First-principles data

Formula	Symmetry	Functional	Remark	Result
Y$_4$N$_3$	Pm-3m	SCAN+rVV10	-	unit cell volume (7 atoms) 116.6 Å³
TiCu2Ga	Fm-3m	PET-OMat-S (machine-learned potential)	-	unit cell volume 217.8 Å³; number of formula units Z 4; volume per atom 13.61 Å³
manganese antimonide	Cmcm	PBEsol	-	unit cell volume (8 atoms) 146.7 Å³
NaCu$_2$AlP$_2$	Ibam	vdW-DF3-opt2	-	unit cell volume 468.5 Å³; number of formula units Z 4; volume per atom 19.52 Å³
PtPd$_3$Te$_2$Se$_6$	P1	r2SCAN	-	unit cell volume (Z = 1) 261.0 Å³; volume per atom 21.75 Å³
Mg3Zn9Al2	Immm	MACE-MPA-0 (machine-learned potential)	-	unit cell volume 475.7 Å³; number of atoms in the cell 28; volume per atom 16.99 Å³
SrErMn$_4$O$_7$	Cmc2$_1$	PBE+U	-	unit cell volume (Z = 4) 774.3 Å³; volume per atom 14.89 Å³
Mn13Si2	Cmmm	r2SCAN	-	unit cell volume (Z = 2) 395.7 Å³
Lu$_4$Ru$_7$Ge$_6$	Im-3m	r2SCAN	-	unit cell volume 559.3 Å³; number of atoms in the cell 34; volume per atom 16.45 Å³
Sn$_2$GeSi$_5$	P-42m	HISS	-	unit cell volume 187.3 Å³; number of atoms in the cell 8
BaPdIn2Si	I4mm	r2SCAN	-	unit cell volume (Z = 2) 244.4 Å³; volume per atom 24.44 Å³
BaPt2Cu2Au	Cccm	PBEsol	-	unit cell volume 440.3 Å³; number of formula units Z 4
BiGaO3	Pcca	r2SCAN	-	unit cell volume (20 atoms) 278.4 Å³
ScVWO$_7$	Cm	r2SCAN+rVV10	-	unit cell volume 521.2 Å³; number of atoms in the cell 40
MgTi$_4$Ag$_2$Zn	R-3m	HSE06	doubtful	unit cell volume (hexagonal axes) 419.6 Å³; number of formula units Z 3
Li$_2$HfV$_2$O$_5$	C2/m	r2SCAN	-	unit cell volume (Z = 4) 382.8 Å³
InN	F-43m	r2SCAN	-	unit cell volume (8 atoms) 125.4 Å³
gamma-Ag2WO4	Fd-3m	r2SCANh	-	unit cell volume 816.5 Å³; number of atoms in the cell 56
GaAl5SbAs5	Pm	PBEsol	-	unit cell volume (12 atoms) 286.4 Å³; volume per atom 23.87 Å³
Pb$_2$SnTi$_3$O$_9$	P4/mmm	MACE-MPA-0 (machine-learned potential)	-	unit cell volume (Z = 1) 187.2 Å³
FeCoPt$_2$	I4/mmm	SevenNet-l3i5 (machine-learned potential)	-	unit cell volume (Z = 2) 109.8 Å³
PdCuSn6	P-1	PET-OMat-S (machine-learned potential)	-	unit cell volume (8 atoms) 195.6 Å³
PuO(OH)	P2$_1$/m	r2SCAN	-	unit cell volume 99.60 Å³; number of atoms in the cell 8
Ba$_3$ZnON$_2$	P4/mmm	HSE06	-	unit cell volume (7 atoms) 154.3 Å³; volume per atom 22.05 Å³
stannite copper cadmium tin sulfide	I-42m	r2SCAN	-	unit cell volume 339.3 Å³; number of atoms in the cell 16; volume per atom 21.21 Å³
MgCdSTe	P3m1	SevenNet-l3i5 (machine-learned potential)	-	unit cell volume (4 atoms) 119.5 Å³
HfZrN$_2$	C2/m	PET-MAD-S 1.6 (machine-learned potential)	-	unit cell volume 188.5 Å³; number of formula units Z 4
YSbS	P4/nmm	PET-OMAD-S (machine-learned potential)	-	unit cell volume (Z = 2) 138.0 Å³; volume per atom 23.01 Å³
TlSbS2	P21/m	HSE06	-	unit cell volume (Z = 2) 217.7 Å³
scandium niobate	P-4m2	PBEsol	-	unit cell volume (Z = 1) 62.66 Å³
InAlO3	C2/m	MACE-MPA-0 (machine-learned potential)	-	unit cell volume 243.7 Å³; number of atoms in the cell 20
Sr3Zn	P4/mmm	r2SCAN	-	unit cell volume 167.4 Å³; number of formula units Z 1